Computed values

Q: What does DFT (r2SCAN) give for Ba2Mo2N5 (C2/m)?
A: The reflectivity at 450 nm is 27 %, the reflectivity at 550 nm is 29 %, the reflectivity at 633 nm is 30 % and the reflectivity at 650 nm is 30 %.

Q: What does DFT (r2SCAN) give for Mn2CoPtN (No. 123)?
A: The reflectivity at 450 nm is 52 %, the reflectivity at 550 nm is 52 %, the reflectivity at 633 nm is 53 % and the reflectivity at 650 nm is 54 %.

Task: estimate the DFT (r2SCAN) result for YGa2 (No. 74).
Answer: reflectivity at 450 nm 55 %, reflectivity at 550 nm 52 %, reflectivity at 633 nm 50 % and reflectivity at 650 nm 50 %

Q: What does r2SCAN+rVV10 give for antiperovskite Sr3PbO (No. 221)?
A: The reflectivity at 450 nm is 38 %, the reflectivity at 550 nm is 35 %, the reflectivity at 633 nm is 35 % and the reflectivity at 650 nm is 35 %.

Task: estimate the DFT (r2SCAN) result for YHfNi (No. 129).
Answer: reflectivity at 450 nm 46 %, reflectivity at 550 nm 46 %, reflectivity at 633 nm 50 % and reflectivity at 650 nm 50 %

Q: What does DFT (r2SCAN) give for CaYGa2 (No. 38)?
A: The reflectivity at 450 nm is 46 %, the reflectivity at 550 nm is 48 %, the reflectivity at 633 nm is 47 % and the reflectivity at 650 nm is 46 %.

Task: estimate the DFT (r2SCAN) result for FePt (No. 12).
Answer: reflectivity at 450 nm 58 %, reflectivity at 550 nm 57 %, reflectivity at 633 nm 63 % and reflectivity at 650 nm 64 %

Task: estimate the r2SCAN+U result for MnCr2AsO8 (No. 65).
Answer: reflectivity at 450 nm 24 %, reflectivity at 550 nm 21 %, reflectivity at 633 nm 18 % and reflectivity at 650 nm 17 %

Task: estimate the DFT (r2SCAN) result for Co2AlSi (No. 123).
Answer: reflectivity at 450 nm 44 %, reflectivity at 550 nm 39 %, reflectivity at 633 nm 35 % and reflectivity at 650 nm 34 %

Task: estimate the DFT (r2SCAN) result for Ba2Au2In3 (No. 12).
Answer: reflectivity at 450 nm 51 %, reflectivity at 550 nm 60 %, reflectivity at 633 nm 63 % and reflectivity at 650 nm 63 %

Task: estimate the r2SCAN+rVV10 result for La6Ge3TeSe2 (C2/m).
Answer: reflectivity at 450 nm 35 %, reflectivity at 550 nm 30 %, reflectivity at 633 nm 31 % and reflectivity at 650 nm 32 %

Task: estimate the DFT (r2SCAN) result for Y3Ag8 (No. 12).
Answer: reflectivity at 450 nm 49 %, reflectivity at 550 nm 55 %, reflectivity at 633 nm 57 % and reflectivity at 650 nm 58 %

Task: estimate the r2SCAN+rVV10 result for PdInTe4 (No. 12).
Answer: reflectivity at 450 nm 59 %, reflectivity at 550 nm 64 %, reflectivity at 633 nm 67 % and reflectivity at 650 nm 68 %

Task: estimate the DFT (r2SCAN) result for Ho2Ni2Sn (No. 127).
Answer: reflectivity at 450 nm 53 %, reflectivity at 550 nm 53 %, reflectivity at 633 nm 57 % and reflectivity at 650 nm 57 %

Q: What does DFT (r2SCAN) give for VPd5Pt6 (Cmmm)?
A: The reflectivity at 450 nm is 72 %, the reflectivity at 550 nm is 75 %, the reflectivity at 633 nm is 77 % and the reflectivity at 650 nm is 77 %.

Task: estimate the DFT (r2SCAN) result for LaNiPdAl (No. 164).
Answer: reflectivity at 450 nm 44 %, reflectivity at 550 nm 53 %, reflectivity at 633 nm 50 % and reflectivity at 650 nm 51 %

Task: estimate the DFT (r2SCAN) result for Zr3Ru5Si2 (No. 127).
Answer: reflectivity at 450 nm 53 %, reflectivity at 550 nm 53 %, reflectivity at 633 nm 54 % and reflectivity at 650 nm 54 %

Q: What does r2SCAN+rVV10 give for La2InSb (Cmcm)?
A: The reflectivity at 450 nm is 41 %, the reflectivity at 550 nm is 41 %, the reflectivity at 633 nm is 42 % and the reflectivity at 650 nm is 42 %.

Task: estimate the DFT (r2SCAN) result for GaAl4 (R-3m).
Answer: reflectivity at 450 nm 91 %, reflectivity at 550 nm 90 %, reflectivity at 633 nm 89 % and reflectivity at 650 nm 89 %

Task: estimate the DFT (r2SCAN) result for Ni8Al2As (No. 71).
Answer: reflectivity at 450 nm 49 %, reflectivity at 550 nm 56 %, reflectivity at 633 nm 60 % and reflectivity at 650 nm 61 %

Task: estimate the DFT (r2SCAN) result for TaRhIrPd (No. 47).
Answer: reflectivity at 450 nm 62 %, reflectivity at 550 nm 62 %, reflectivity at 633 nm 57 % and reflectivity at 650 nm 56 %

Task: estimate the DFT (r2SCAN) result for Pd7Pt2 (P-31m).
Answer: reflectivity at 450 nm 69 %, reflectivity at 550 nm 72 %, reflectivity at 633 nm 75 % and reflectivity at 650 nm 76 %

Task: estimate the DFT (r2SCAN) result for Nb3AlC2 (No. 194).
Answer: reflectivity at 450 nm 51 %, reflectivity at 550 nm 56 %, reflectivity at 633 nm 62 % and reflectivity at 650 nm 62 %

Q: What does DFT (r2SCAN) give for Ba2Mg15Al2 (R-3m)?
A: The reflectivity at 450 nm is 79 %, the reflectivity at 550 nm is 78 %, the reflectivity at 633 nm is 78 % and the reflectivity at 650 nm is 78 %.

Task: estimate the DFT (r2SCAN) result for La8CuAl2 (No. 12).
Answer: reflectivity at 450 nm 66 %, reflectivity at 550 nm 66 %, reflectivity at 633 nm 65 % and reflectivity at 650 nm 65 %

Q: What does DFT (r2SCAN) give for NaPbTi2O6 (No. 15)?
A: The reflectivity at 450 nm is 19 %, the reflectivity at 550 nm is 16 %, the reflectivity at 633 nm is 14 % and the reflectivity at 650 nm is 14 %.

Q: What does DFT (r2SCAN) give for AgAu15In4 (No. 123)?
A: The reflectivity at 450 nm is 60 %, the reflectivity at 550 nm is 70 %, the reflectivity at 633 nm is 78 % and the reflectivity at 650 nm is 79 %.

Task: estimate the DFT (r2SCAN) result for Mg5Pd4Al (P4/mmm).
Answer: reflectivity at 450 nm 65 %, reflectivity at 550 nm 71 %, reflectivity at 633 nm 73 % and reflectivity at 650 nm 74 %

Task: estimate the r2SCAN+rVV10 result for NbSe5 (No. 63).
Answer: reflectivity at 450 nm 30 %, reflectivity at 550 nm 37 %, reflectivity at 633 nm 42 % and reflectivity at 650 nm 44 %

Task: estimate the DFT (r2SCAN) result for SrMg11Cu (No. 12).
Answer: reflectivity at 450 nm 82 %, reflectivity at 550 nm 82 %, reflectivity at 633 nm 81 % and reflectivity at 650 nm 81 %

Q: What does DFT (r2SCAN) give for Sc2NiAu (Fm-3m)?
A: The reflectivity at 450 nm is 37 %, the reflectivity at 550 nm is 40 %, the reflectivity at 633 nm is 40 % and the reflectivity at 650 nm is 40 %.

Q: What does DFT (r2SCAN) give for Y3Mg3RhCuAl (No. 174)?
A: The reflectivity at 450 nm is 56 %, the reflectivity at 550 nm is 59 %, the reflectivity at 633 nm is 63 % and the reflectivity at 650 nm is 62 %.